HSE06+BSE run on C6H12N3OP (R3m) finished: binding energy of the first direct exciton = 1.630 eV, lowest bright exciton energy = 4.724 eV, n at 589 nm including e–h interaction = 1.756
G0W0+BSE run on PF3 (Ama2), (100) plane strained biaxially by +1.5%, remaining dimensions unchanged finished: binding energy of the first direct exciton = 2.945 eV, lowest bright exciton energy = 7.576 eV, n at 589 nm including e–h interaction = 1.388
G0W0+BSE run on CaZrO3 (Cmcm) finished: binding energy of the first direct exciton = 0.456 eV, n at 589 nm including e–h interaction = 2.121 [measured: CaZrO3 (orthorhombic perovskite, Pnma): refractive index 2.06 (at 589 nm, greatest principal value)]
HSE06+BSE run on CS2 (Cmce), (001) plane strained biaxially by -2.4%, remaining dimensions unchanged finished: binding energy of the first direct exciton = 2.575 eV, lowest bright exciton energy = 3.446 eV, energy at which optical absorption first reaches 10 per micrometre = 3.412 eV
G0W0+BSE run on Cl (Cmce), at 3 GPa finished: binding energy of the first direct exciton = 2.116 eV, lowest bright exciton energy = 5.410 eV, n at 589 nm including e–h interaction = 1.905
HSE06+BSE run on PbTiP2O8 (C2/m) finished: binding energy of the first direct exciton = 1.082 eV, lowest bright exciton energy = 3.479 eV, n at 589 nm including e–h interaction = 2.029
G0W0+BSE run on thortveitite (Sc2Si2O7) (C2/m), under 10 GPa pressure finished: binding energy of the first direct exciton = 1.168 eV, lowest bright exciton energy = 7.255 eV, energy at which optical absorption first reaches 10 per micrometre = 7.466 eV, reflectance at 589 nm = 8.457 %, RI at 589 nm = 1.820, RI at 193 nm = 2.155 [measured: Sc2Si2O7 (thortveitite, C2/m) at ambient pressure: refractive index 1.793 (single crystal, at 589 nm, middle principal value)]
HSE06+BSE run on Sr2TeI2 (P-3m1), biaxial ε_∥ = -1%, (0001) plane finished: binding energy of the first direct exciton = 0.637 eV, lowest bright exciton energy = 3.409 eV, n at 589 nm including e–h interaction = 2.392
HSE06+BSE run on C14H10 (P21), at 3 GPa finished: binding energy of the first direct exciton = 0.751 eV, n at 589 nm including e–h interaction = 2.199
HSE06+BSE run on solid hydrogen peroxide (HO), under 4 GPa pressure finished: binding energy of the first direct exciton = 3.535 eV, lowest bright exciton energy = 4.275 eV, n at 589 nm including e–h interaction = 1.635
HSE06+BSE run on ordered Si0.25Ge0.75O2 (P-4), biaxial ε_∥ = -2.4%, (001) plane finished: binding energy of the first direct exciton = 1.359 eV, lowest bright exciton energy = 4.824 eV, n at 589 nm including e–h interaction = 1.678
HSE06+BSE run on Na5HF4 (C2/m), biaxial ε_∥ = +1%, (010) plane finished: binding energy of the first direct exciton = 1.899 eV, lowest bright exciton energy = 4.689 eV, n at 589 nm including e–h interaction = 1.525
G0W0+BSE run on Rb2MgIBr3 (Immm), under 4.5 GPa pressure finished: binding energy of the first direct exciton = 0.810 eV, lowest bright exciton energy = 5.951 eV, n at 589 nm including e–h interaction = 1.851
HSE06+BSE run on PbB2GeO6 (R-3), on the lattice of CaB2GeO6 finished: binding energy of the first direct exciton = 0.706 eV, lowest bright exciton energy = 5.193 eV, n at 589 nm including e–h interaction = 2.084
HSE06+BSE run on C5H5FBrN (P21/m) finished: binding energy of the first direct exciton = 1.095 eV, lowest bright exciton energy = 2.541 eV
HSE06+BSE run on C2H3P (Cmc21), at 3 GPa finished: binding energy of the first direct exciton = 1.295 eV, n at 589 nm including e–h interaction = 2.215
HSE06+BSE run on cristobalite-type GeO2 (P41212) finished: binding energy of the first direct exciton = 0.847 eV, n at 589 nm including e–h interaction = 1.774 [measured: GeO2 (amorphous): refractive index 1.607 (at 589 nm)]
HSE06+BSE run on Ta2O5 (Cmmm), (100) plane strained biaxially by +3.6%, remaining dimensions unchanged finished: binding energy of the first direct exciton = 0.486 eV, lowest bright exciton energy = 3.589 eV, n at 589 nm including e–h interaction = 2.411 [measured: unstrained Ta2O5 (phase not stated): refractive index 2.24 (single crystal, at 514.5 nm)]
HSE06+BSE run on LaHI2 (R3m) (remark: doubtful) finished: binding energy of the first direct exciton = 0.434 eV, n at 589 nm including e–h interaction = 2.428
HSE06+BSE run on AlBN2 (Cm), biaxial ε_∥ = +0.5%, (010) plane finished: binding energy of the first direct exciton = 0.593 eV, n at 589 nm including e–h interaction = 2.299
HSE06+BSE run on CsPSO2 (Immm) finished: binding energy of the first direct exciton = 2.899 eV
HSE06+BSE run on BiAlF6 (R-3) finished: binding energy of the first direct exciton = 1.538 eV, lowest bright exciton energy = 5.552 eV, energy at which optical absorption first reaches 10 per micrometre = 5.341 eV, reflectance at 589 nm = 6.076 %, RI at 589 nm = 1.654
HSE06+BSE run on Mg5ZnO6 (P-3m1), biaxial ε_∥ = +2.25%, (0001) plane finished: binding energy of the first direct exciton = 0.641 eV, n at 589 nm including e–h interaction = 1.912
HSE06+BSE run on Li2SiF6 (P-31m) finished: binding energy of the first direct exciton = 2.478 eV, lowest bright exciton energy = 9.204 eV, n at 589 nm including e–h interaction = 1.468
HSE06+BSE run on SbOF (R-3m) finished: binding energy of the first direct exciton = 0.651 eV, lowest bright exciton energy = 4.213 eV, n at 589 nm including e–h interaction = 2.289
G0W0+BSE run on AsCl3 (R-3) finished: binding energy of the first direct exciton = 1.778 eV, lowest bright exciton energy = 4.940 eV, n at 589 nm including e–h interaction = 1.733
HSE06+BSE run on ordered Hf0.5Zr0.5SiO4 (I-4m2) finished: binding energy of the first direct exciton = 0.975 eV, lowest bright exciton energy = 5.934 eV, n at 589 nm including e–h interaction = 2.048
HSE06+BSE run on A-type La2O3 (remark: doubtful) finished: binding energy of the first direct exciton = 0.487 eV, n at 589 nm including e–h interaction = 2.208 [measured: refractive index 1.89 (at 2000 nm)]
HSE06+BSE run on elpasolite-type Cs2NaAlF6, biaxial ε_∥ = -2%, (001) plane finished: binding energy of the first direct exciton = 1.338 eV, n at 589 nm including e–h interaction = 1.556
HSE06+BSE run on RbMgTlF4 (I4mm) finished: binding energy of the first direct exciton = 0.970 eV, lowest bright exciton energy = 4.381 eV, n at 589 nm including e–h interaction = 1.811
HSE06+BSE run on Ag2AlBO4 (I-4) finished: binding energy of the first direct exciton = 0.426 eV
G0W0+BSE run on CdCl3 (C2) finished: binding energy of the first direct exciton = 3.170 eV, lowest bright exciton energy = 5.468 eV, n at 589 nm including e–h interaction = 1.724